When praseodymium nickel zirconium oxide (Pr<sub>2</sub>NiZrO<sub>6</sub>) (P2<sub>1</sub>/c) is calculated with r2SCAN+U, the Neel temperature without 4f moments is 9.2 K, the mean field temperature without 4f moments is 14 K, the Curie Weiss temperature without 4f moments is -14 K, the magnon bandwidth is 3.7 meV and the fastest magnon speed is 2.6 km/s.